{"formula": "orthorhombic Ba2In5As5 (barium indium arsenide)", "sg": "#62", "xc": "r2SCAN + SOC", "valence-band spin splitting [meV]": 0.00, "valence-band spin-splitting strength αv [eV Å]": 0.00, "spin splitting ΔCB [meV]": 0.00, "conduction-band spin-splitting coefficient α [eV Å]": 0.00}
{"formula": "tetragonal FrNa2SbS4", "sg": "#121", "xc": "r2SCAN + SOC", "valence-band spin splitting [meV]": 0.00, "spin splitting ΔCB [meV]": 0.00}
{"formula": "orthorhombic WF6", "xc": "r2SCAN + SOC", "valence-band spin splitting [meV]": 0.00, "valence-band spin-splitting strength αv [eV Å]": 0.00, "spin splitting ΔCB [meV]": 0.00, "conduction-band spin-splitting coefficient α [eV Å]": 0.00}
{"formula": "monoclinic C13H9ClF5N", "sg": "#7", "xc": "r2SCAN + SOC", "valence-band spin splitting [meV]": 4, "spin splitting ΔCB [meV]": 0.00}
{"formula": "trigonal Y2H2IBr3", "sg": "#156", "xc": "r2SCAN + SOC", "valence-band spin splitting [meV]": 0.00, "spin splitting ΔCB [meV]": 8}
{"formula": "orthorhombic NaLiPbCl4 (sodium lithium lead chloride)", "sg": "#74", "xc": "r2SCAN + SOC", "valence-band spin splitting [meV]": 0.00, "valence-band spin-splitting strength αv [eV Å]": 0.00, "spin splitting ΔCB [meV]": 0.00, "conduction-band spin-splitting coefficient α [eV Å]": 0.00}
{"formula": "CdReO4I", "sg": "C2/m", "xc": "r2SCAN + SOC", "valence-band spin splitting [meV]": 0.00, "valence-band spin-splitting strength αv [eV Å]": 0.00, "spin splitting ΔCB [meV]": 0.00, "conduction-band spin-splitting coefficient α [eV Å]": 0.00}
{"formula": "CsAuSe2", "sg": "P4/mbm", "xc": "r2SCAN + SOC", "valence-band spin splitting [meV]": 0.00, "valence-band spin-splitting strength αv [eV Å]": 0.00, "spin splitting ΔCB [meV]": 0.00, "conduction-band spin-splitting coefficient α [eV Å]": 0.00}
{"formula": "orthorhombic NaSb3O4Cl2", "sg": "#38", "xc": "r2SCAN + SOC", "valence-band spin splitting [meV]": 3, "spin splitting ΔCB [meV]": 47, "conduction-band spin-splitting coefficient α [eV Å]": 0.64}
{"formula": "trigonal BiHfSbO6", "sg": "#163", "xc": "r2SCAN + SOC", "valence-band spin splitting [meV]": 0.00, "valence-band spin-splitting strength αv [eV Å]": 0.00, "spin splitting ΔCB [meV]": 0.00, "conduction-band spin-splitting coefficient α [eV Å]": 0.00}
{"formula": "ScTiSbO6", "sg": "P-31c", "xc": "r2SCAN + SOC", "valence-band spin splitting [meV]": 0.00, "valence-band spin-splitting strength αv [eV Å]": 0.00, "spin splitting ΔCB [meV]": 0.00, "conduction-band spin-splitting coefficient α [eV Å]": 0.00}
{"formula": "triclinic Si2As2O7", "sg": "#2", "xc": "r2SCAN + SOC", "valence-band spin splitting [meV]": 0.00, "valence-band spin-splitting strength αv [eV Å]": 0.00, "spin splitting ΔCB [meV]": 0.00, "conduction-band spin-splitting coefficient α [eV Å]": 0.00}